DFT (r2SCAN) run on FeNi4 (I4/m) (remark: metallic, and in good metals electrons carry most of the heat) finished: electronic thermal conductivity at 300 K from the Wiedemann–Franz law (PBEsol) = 320 W m⁻¹ K⁻¹, K/G = 2.24, longitudinal sound velocity vL = 6.12 km/s, vt = 3.24 km/s, average sound velocity = 3.62 km/s, Debye temperature TD = 488 K, minimum lattice thermal conductivity = 1.4 W m⁻¹ K⁻¹
DFT (r2SCAN) run on HfTiGa2 (#123) finished: basal-plane ρe-ph at 300 K = 13.53 μΩ-cm, c-axis electron-phonon resistivity at 300 K = 29.59 μΩ-cm, electron-phonon coupling strength λ = 0.443, electron mean free path λ (300 K) = 6.532 nm